DFT results

r2SCAN predicts that InZr (space group P4/mmm, #123) has a D_calc of 7.80 g/cm^3, a cohesive energy of 4.48 eV atom⁻¹ and a DOS at EF of 0.577 per eV per atom. r²SCAN+U gives PuTlCl5 (space group C2/c, #15) an average Bader volume of Tl of 33.5 Å³, an average Bader volume of Pu of 18.3 Å³ and an average Bader volume of Cl of 34.2 Å³. r2SCAN gives In5Gd3O12 (space group Ia-3d, #230) a heat of formation of -2.47 eV atom⁻¹. r²SCAN+rVV10 gives C7H7FN2S (space group P2_1/c, #14) a distance to the convex hull of 231 meV per atom, a cohesive energy of 4.84 eV atom⁻¹ and a D_calc of 1.54 g/cm^3. r2SCAN gives RhCaPN (space group P4/nmm, #129) an average partial charge on calcium by Bader partitioning of 1.52 e, an average partial charge on rhodium by Bader partitioning of -0.29 e, an average partial charge on phosphorus by Bader partitioning of 0.83 e and an average partial charge on nitrogen by Bader partitioning of -2.05 e. HSE06+D3 gives C8H10 (space group Pbca, #61) (-4.5% biaxial strain parallel to (100), zero out-of-plane strain) an average nearest-neighbor distance ⟨dNN⟩ of 1.099 Å, a distance from carbon to the closest atom in its first coordination shell of 1.065 Å and a distance from C to its farthest first-shell neighbor of 1.202 Å. r2SCAN gives Li2Ga (space group Cmcm) (+2% uniaxial strain along [010], other dimensions held) a wavenumber of the lowest-lying optical phonon at the Brillouin zone centre (negative if imaginary) of 75.18 cm⁻¹. r²SCAN+rVV10 with HSE06 band edges predicts that oxygen replacing tellurium in InGeTe3 (space group P-31m, #162) (optimal growth conditions for forming the defect) has a charge-state +2 formation energy (EF at the VB maximum) of 1.60 eV, a charge-state 0 formation energy (EF at the VB maximum) of 1.54 eV, a charge-state -1 formation energy (EF at the VB maximum) of 2.90 eV and a charge-state -2 formation energy (EF at the VB maximum) of 3.70 eV. In the lab, ZrSrO3 (Pnma) shows a density of 5.52 g/cm³ (theoretical (X-ray) density, alternative report). r2SCAN predicts that orthorhombic ZrSrO3 (space group Pnma, #62) has a D_calc of 5.42 g/cm^3, a ΔE vs. competing phases of -38 meV per atom and a cohesive energy of 6.79 eV atom⁻¹. SevenNet-0 (machine-learned potential) gives TaLaPbSrO6 (space group Cm, #8) a bulk modulus of 109 GPa. r²SCAN+rVV10 gives CrBiSe2 (space group P2_1/m, #11) an average Bader volume of Bi of 33.1 Å³, an average Bader volume of Cr of 10.3 Å³ and an average Bader volume of Se of 26.8 Å³. r²SCAN with spin–orbit coupling gives holes in ZnCl2 (space group P42/nmc) a Seebeck coefficient S at T = 900 K and doping concentration 1e+18 cm⁻³ of 852 μV K⁻¹, a Seebeck coefficient S at T = 900 K and doping concentration 1e+19 cm⁻³ of 654 μV K⁻¹, a Seebeck coefficient S at T = 900 K and doping concentration 1e+20 cm⁻³ of 456 μV K⁻¹ and a Seebeck coefficient S at T = 900 K and doping concentration 1e+21 cm⁻³ of 264 μV K⁻¹. r2SCAN predicts that V6FeIn (space group Pm-3) has a density of states at the Fermi level of 0.67 per eV per atom. r²SCAN+rVV10 with HSE06 band edges predicts that lithium replacing cadmium in ZnCd2Te3 (space group Cc, #9) (Wyck. 4a, frac. coords. 0 0.08 0, most defect-favoring growth limit) has a formation energy with the Fermi level at midgap of 0.08 eV. DD-RSH-CAM gives an oxygen monovacancy in Bi2BaB4O10 (space group P2_1/c, #14) (4e site (0.44, 0.12, 0.41)) (remark: further charges may be stable) an ε(1+/2+) − Ev of 3.38 eV, an Ec − ε(1+/2+) of 2.50 eV, an ε(0/1+) − Ev of 3.54 eV and an Ec − ε(0/1+) of 2.34 eV. r2SCAN predicts that Rh2SrSi (space group Pmmn, #59) has a free-carrier plasma energy without interband screening of 3.06 eV, a minimum principal-axis bare plasma energy ħω_p,min of 2.03 eV, a lowest plasmon frequency of 12.44 eV, a plasmonic quality factor −ε1/ε2 at 633 nm of 0.05, a solar absorptance at zero transmittance of 48 % and a visible light transmission (VLT) through a 10 nm film of 31 %.